crystal  space group  theory  E_form [eV atom⁻¹]
tetragonal MgNiSn4  No. 140  r²SCAN  0.01